First-principles data

AlPtSm (Pnma); r2SCAN; maximum ρλ over the transport axes 24.9 ×10⁻¹⁶ Ω m²
Au$_2$Pd$_8$Te (C2/m); r2SCAN; ε$_2$^inter(0.5 eV) 102; ε$_2$^inter(0.75 eV) 63; ε$_2$^inter(1 eV) 44; ε$_2$^inter(1.25 eV) 34; ε$_2$^inter(1.5 eV) 28; ε$_2$^inter(2 eV) 20
C$_{13}$H$_9$BrO (P$\bar{1}$); r2SCAN+rVV10; energy separation ΔE to the next valence band 0.00 eV
Rb3BiNp2Te6 (C2/m); r2SCAN+rVV10; net magnetization 0.00 μ_B/atom
CuGeP$_2$ (I$\bar{4}$2d), +2% biaxial strain in the (001) plane, other dimensions held; r2SCAN; DOS near E$_F$ (about ±0.2 eV) 0.509 states/eV per atom; strain energy 8.753 meV per atom; half-trace of the in-plane stress tensor (compression negative) 3.625 GPa
Si/Si$_{0.6875}$Ge$_{0.1875}$Sn$_{0.125}$ interface, strained to Si (001); HSE06 with spin–orbit coupling; band offset CBM(Si$_{0.6875}$Ge$_{0.1875}$Sn$_{0.125}$) − CBM(Si) 0.0296 eV; band offset VBM(Si) − VBM(Si$_{0.6875}$Ge$_{0.1875}$Sn$_{0.125}$) -0.643 eV; computed band gap of Si 1.12 eV; computed band gap of Si$_{0.6875}$Ge$_{0.1875}$Sn$_{0.125}$ 0.510 eV
As$_4$Mg$_2$Ra$_3$ (C2/m); r2SCAN+rVV10; average volume per atom 31.2 Å³/atom
O$_{15}$Rh$_5$Sr$_6$ (R32), (10$\bar{1}$1) surface, outermost layer 2 O, subsurface Sr, from the bulk band edges; r2SCAN; valence band maximum below the vacuum level 4.44 eV
AtSbTe (C2/m); r2SCAN shifted to the HSE06 gap with spin–orbit coupling; computed optical absorption onset relative to E$_g$ 0.00 eV; direct absorption edge (α = 10 μm⁻¹) 1.10 eV; α$_{dir}$(589 nm) 40 per μm; ideal solar cell efficiency η (thickness L = 0.5 μm, direct absorption) 15.5 %
PtZn8Ga2 (C2/m); r2SCAN; ε′(633 nm) -19; imaginary part of the relative permittivity at 633 nm 29
Br$_4$Fr$_2$O$_2$Pu (P2$_1$/c); r2SCAN+U; magnetization 0.072 T
CCr$_2$V (Cmcm); r2SCAN; V 3d partial density of states at the Fermi level per eV per V atom 0.82; Cr 3d partial density of states at the Fermi level per eV per Cr atom 0.96; C 2p partial density of states at the Fermi level per eV per C atom 0.060
Hf$_2$Si$_2$V (P4/mbm); r2SCAN; EFG tensor eigenvalue V$_{zz}$ for Hf 6.47 ×10²¹ V/m²; (V$_{xx}$ − V$_{yy}$)/V$_{zz}$ at the Hf site 0.50; magnitude of C$_Q$(Hf) 527 MHz; highest ν$_{NQR}$(Hf) 110 MHz; EFG tensor eigenvalue V$_{zz}$ for V 1.24 ×10²¹ V/m²; (V$_{xx}$ − V$_{yy}$)/V$_{zz}$ at the V site 0.57
SnTi$_3$Zn$_2$ (P4/mmm); HSEsol; lowest optical-branch frequency at the BZ center (negative for an imaginary mode) 87.91 cm-1
BaO$_2$Pd (Cmcm); r2SCAN; elastic tensor component C$_{44}$ 34.5 GPa; elastic tensor component C$_{55}$ 20.0 GPa; elastic tensor component C$_{66}$ 16.8 GPa
GaIn$_3$Zr$_{12}$ (P4/mmm); r2SCAN; B$_0$ 101 GPa
EuPt$_2$Si$_2$ (P4/nmm); r2SCAN; computed SOC-corrected band gap 0.00 eV
Y$_3$Si$_5$ on Si(100), with interfacial S; r2SCAN with HSE06 band edges (remark: this method failed its lab check); Schottky barrier Φ$_n$ 0.40 eV; Schottky barrier Φ$_p$ 0.72 eV
CaLa$_2$Zn$_6$ (P6/mmm); r2SCAN; Zn–Zn nearest-neighbor distance 2.58 angstrom; minimum calcium–zinc bond distance d$_{min}$ 3.19 angstrom; minimum lanthanum–zinc bond distance d$_{min}$ 3.24 angstrom
CuHf$_6$Sn$_2$ (P$\bar{6}$2m); r2SCAN; interband ε$_2$ averaged over 800–2500 nm 25
Ca$_2$NiZn$_2$ (Ibam); r2SCAN; ε$_2$^inter(3 eV) 7.0; ε$_2$^inter(5 eV) 3.9
As$_2$Mg$_2$Zn (P3m1); r2SCAN; centroid of the Mg-projected phonon DOS 210 cm-1; centroid of the Zn-projected phonon DOS 125 cm-1; centroid of the As-projected phonon DOS 149 cm-1
N$_3$Ti$_2$Zr (Immm); r2SCAN; B$_0$ 275 GPa
La2Rh3IrSn4 (P-4m2); r2SCAN; plasma energy 3.92 eV; RMS Fermi velocity 4.52 ×10⁵ m/s; ρ$_0$ × λ 15.3 ×10⁻¹⁶ Ω m²; lowest free-carrier plasma energy 2.49 eV; maximum plasma frequency 4.47 eV; ρλ along the most favorable axis 11.9 ×10⁻¹⁶ Ω m²